DFT results

| formula | symmetry | system | method | remark | result |
|---|---|---|---|---|---|
| tetragonal CrAg$_6$SiO$_8$ | I4$_1$/amd | - | r2SCAN | - | perceptual lightness L* 57; CIE 1976 a* coordinate 6; color parameter b* -4; chroma (C*$_{ab}$) 7 |
| hexagonal RuTaC | P$\bar{6}$2m | at the lattice parameters of ZrRuC | HSE06 | - | DOS near E$_F$ (about ±0.2 eV) 0.449 states/eV per atom |
| monoclinic EuCa$_2$SbO$_6$ | Pc | - | r2SCAN | - | energy separation between the spin-up and spin-down valence band maxima 0.26 eV; energy of the other spin channel's band edge above the conduction band minimum 3.81 eV |
| C9H12O5 | P-1 | - | r2SCAN + SOC | - | r²SCAN energy gap with spin-orbit interaction 4.88 eV |
| Sr2SnAsP | P21/m | - | r2SCAN+rVV10 shifted to the HSE06 gap | - | principal refractive index at 589 nm (41° from a) 3.30; n$_b$(589 nm) 3.94; 589 nm refractive index for polarization 24° off the c-axis 4.02 |
| V2SnPt2Se10 | Cm | sheet, 2 layers | r2SCAN+D3(BJ) | - | cleaving energy 0.44 J m⁻² |
| tetragonal RuNi$_2$Ti | P4/mmm | - | r2SCAN | - | reflectivity for light of wavelength 450 nm 65 %; reflectivity for light of wavelength 550 nm 65 %; reflectivity for light of wavelength 633 nm 65 %; reflectivity for light of wavelength 650 nm 65 % |
| triclinic In$_4$Au$_5$Ge | P1 | - | r2SCAN | metallic, and in good metals electrons carry most of the heat | B/G ratio 4.98; speed of longitudinal sound waves 2.84 km s⁻¹; v$_t$ 1.13 km s⁻¹; mean sound speed 1.28 km s⁻¹; θ$_{Debye}$ 138 K; amorphous limit of the lattice thermal conductivity 0.37 W/m-K |
| Sc3MgGa2 | P4/mmm | - | r2SCAN | - | Im ε$_{inter}$ at ħω = 0.5 eV 14; Im ε$_{inter}$ at ħω = 0.75 eV 22; Im ε$_{inter}$ at ħω = 1 eV 32; Im ε$_{inter}$ at ħω = 1.25 eV 39; Im ε$_{inter}$ at ħω = 1.5 eV 38; Im ε$_{inter}$ at ħω = 2 eV 24 |
| monoclinic VPrO$_3$ | P2$_1$/c | - | r2SCAN+U | - | average Bader volume of Pr 16.4 Å^3; average Bader volume of V 7.6 Å^3; average Bader volume of O 12.1 Å^3 |
| Sr3Pd3Au | C2/m | - | r2SCAN | - | Sr 4d contribution to N(E$_F$) in states per eV per Sr atom 0.27; Pd 4d contribution to N(E$_F$) in states per eV per Pd atom 0.14; Au 5d contribution to N(E$_F$) in states per eV per Au atom 0.074 |
| cubic NbBiSr$_2$O$_6$ | Pn$\bar{3}$ | - | r2SCAN | - | bismuth electric field gradient (V$_{zz}$) -1.13 ×10²¹ V/m²; η of the EFG at Bi 0.00; Bi quadrupolar coupling constant C$_Q$ (absolute value) 11.5 MHz; highest ν$_{NQR}$(Bi) 1.92 MHz; niobium electric field gradient (V$_{zz}$) -0.38 ×10²¹ V/m²; η of the EFG at Nb 0.00 |
| Mg4Ag5In | P4/mmm | - | r2SCAN | - | mean Bader charge on magnesium atoms 1.56 e; mean Bader charge on silver atoms -1.29 e; mean Bader charge on indium atoms 0.20 e |
| SrRuF6 | No. 166 | - | r2SCAN | - | mean Bader charge on strontium atoms 1.79 e; mean Bader charge on ruthenium atoms 2.20 e; mean Bader charge on fluorine atoms -0.67 e |
| F-43m ZnSe(110) on P-4m2 Si3Ge(112) [diamond structure (110)] | - | - | r2SCAN+rVV10 with HSE06 band edges | not checked against measurements | valence band lineup (ZnSe measured from Si$_3$Ge) -1.24 eV; conduction band lineup (ZnSe measured from Si$_3$Ge) 0.27 eV |
| β-Si3N4 | P63/m | at 600 K | r2SCAN | - | median mean free path of heat-carrying phonons 81 nm; median v$_g$ of heat-carrying phonons 5.8 km s⁻¹; κ-weighted median phonon relaxation time 14 ps |
| LiY2RuO6 | C2/m | at 20 GPa | PBEsol+SOC | - | net spin moment 0.29 μ_B/atom |
| monoclinic Y$_6$As$_3$TeSe$_2$ | C2/m | - | r2SCAN+rVV10 | - | reflectivity for light of wavelength 450 nm 27 %; reflectivity for light of wavelength 550 nm 21 %; reflectivity for light of wavelength 633 nm 12 %; reflectivity for light of wavelength 650 nm 10 % |
| LaAu5S4 | P-1 | - | r2SCAN | - | bulk modulus K 32 GPa |
| monoclinic TeSe$_5$ | C2 | I$_\text{Se}$ defect, 4c site (0.11, 0.61, 0.34), most favorable growth conditions for this defect | r2SCAN+rVV10 with HSE06 band edges | - | defect formation energy at mid-gap 1.87 eV |
| monoclinic SiPN$_3$ | P2$_1$ | - | r2SCAN | - | B/G ratio 1.26; speed of longitudinal sound waves 10.1 km s⁻¹; v$_t$ 6.24 km s⁻¹; mean sound speed 6.88 km s⁻¹; θ$_{Debye}$ 916 K; amorphous limit of the lattice thermal conductivity 2.5 W/m-K |
| PtTe2 on PbI2 | - | - | r2SCAN+rVV10 | - | binding energy E$_b$ 10.7 meV/Å^2; interlayer distance 3.78 Å; interface dipole energy 0.0652 eV |
| PrErH2Cl4 | P-6m2 | Pr on Er's site, in equilibrium with the phases into which the crystal would decompose | r2SCAN+rVV10 with HSE06 band edges | Its formation energy is below zero at every Fermi level, so either the crystal takes up this defect in bulk, or a competing phase that would limit it isn't listed | formation energy in the 0 charge state with the Fermi level at the valence band maximum -0.19 eV |
| monoclinic Li$_3$BO$_3$ | P2$_1$/c | - | r2SCAN | - | ΔE$_{hull}$ 0.0 meV per atom; cohesive energy (E$_{coh}$) 5.20 eV per atom; D$_{calc}$ 2.20 g/cm^3 |